Simulation summary

Within r²SCAN, ZnBeSi2N4 (Pc) is found to have an energy of formation of -1.15 eV/atom. A Fe_i center in α-Al2O3 was studied in r²SCAN with HSE06 band edges (remark: further charges may be stable), where its transition level above valence band (+4/+3) equals 0.56 eV, its transition level below conduction band (+4/+3) equals 7.53 eV, its transition level above valence band (+3/+2) equals 2.08 eV, its transition level below conduction band (+3/+2) equals 6.01 eV, its transition level above valence band (+2/+1) equals 4.96 eV and its transition level below conduction band (+2/+1) equals 3.14 eV.